First-principles data

tetragonal SnMnSr (P4/nmm) by r2SCAN+rVV10 -> unit cell volume (6 atoms) 165.7 Å³, volume per atom 27.61 Å³
MgMn2GeO6 (R3) by GGA-PBEsol (remark: not the ground state) -> unit cell volume (hexagonal axes, 30 atoms) 298.2 Å³
cubic SnMg3O (Pm-3m) by r2SCAN+SOC -> unit cell volume (5 atoms) 82.03 Å³, volume per atom 16.41 Å³
AlSF (P4/nmm) by r²SCAN -> unit cell volume (Z = 2) 82.83 Å³, volume per atom 13.81 Å³